Crystal  Symmetry  System  Theory  Remark  Result
zinc metagermanate ilmenite  -  p-type carriers  r²SCAN + spin-orbit coupling  -  Seebeck coefficient at 900 K and a carrier concentration of 1e+18 cm⁻³ 913 μV/K; Seebeck coefficient at 900 K and a carrier concentration of 1e+19 cm⁻³ 714 μV/K; Seebeck coefficient at 900 K and a carrier concentration of 1e+20 cm⁻³ 516 μV/K; Seebeck coefficient at 900 K and a carrier concentration of 1e+21 cm⁻³ 318 μV/K
glassy Nb0.11Te0.89O2.055  -  -  r²SCAN+rVV10  a learned potential made the glass  harmonic lattice specific heat CV at 100 K 0.186 kJ/(kg K); harmonic lattice specific heat CV at 150 K 0.258 kJ/(kg K); harmonic lattice specific heat CV at 200 K 0.312 kJ/(kg K); harmonic lattice specific heat CV at 250 K 0.351 kJ/(kg K); harmonic lattice specific heat CV at 300 K 0.380 kJ/(kg K); harmonic lattice specific heat CV at 400 K 0.417 kJ/(kg K)
Y2NiSb  No. 62  -  r²SCAN  -  worst-axis ρ0λ 39.2 ×10⁻¹⁶ Ω m²; current spin polarisation P -8 %
Ni2RuPt  No. 123  -  HSE06  -  calculated band-gap energy 0.00 eV